Calculated properties

Task: estimate the r²SCAN result for Ag3GeI2F6 in C2/m.
Answer: spectral width of the hyperbolic regime 0.27 eV and average interband ε₂ between 800 and 2500 nm 2.5

Task: estimate the r²SCAN result for ZrPd4Zn5 in P4/mmm.
Answer: spectral width of the hyperbolic regime 0.00 eV and average interband ε₂ between 800 and 2500 nm 43

Task: estimate the r²SCAN result for Y3Ir3Si in C2/m.
Answer: spectral width of the hyperbolic regime 0.00 eV and average interband ε₂ between 800 and 2500 nm 34

Q: What does r²SCAN give for La2Cu4AgAl3 in P-4m2?
A: The spectral width of the hyperbolic regime is 0.00 eV and the average interband ε₂ between 800 and 2500 nm is 39.

Task: estimate the r2SCAN+rVV10 result for C18H8N5S2 in P21/m.
Answer: spectral width of the hyperbolic regime 0.31 eV and average interband ε₂ between 800 and 2500 nm 2.4

Task: estimate the r²SCAN result for CaPdPtIn2 in P4/nmm.
Answer: spectral width of the hyperbolic regime 0.00 eV and average interband ε₂ between 800 and 2500 nm 45

Q: What does r²SCAN give for Fe6CoGe in P4/mmm?
A: The spectral width of the hyperbolic regime is 0.00 eV and the average interband ε₂ between 800 and 2500 nm is 37.

Q: What does r²SCAN give for Er2Rh3Si in R-3m?
A: The spectral width of the hyperbolic regime is 0.00 eV and the average interband ε₂ between 800 and 2500 nm is 33.

Q: What does r2SCAN+rVV10 give for Ba5ScS6 in C2/m?
A: The spectral width of the hyperbolic regime is 0.00 eV and the average interband ε₂ between 800 and 2500 nm is 1.3.

Q: What does r²SCAN give for Sr2Pt4Zn3Si in P-4m2?
A: The spectral width of the hyperbolic regime is 0.00 eV and the average interband ε₂ between 800 and 2500 nm is 38.

Q: What does r²SCAN give for La4Pd2In5 in P2/m?
A: The spectral width of the hyperbolic regime is 0.00 eV and the average interband ε₂ between 800 and 2500 nm is 39.

Task: estimate the r²SCAN result for ordered AuIn0.5Al0.5 in P21/m.
Answer: spectral width of the hyperbolic regime 0.00 eV and average interband ε₂ between 800 and 2500 nm 55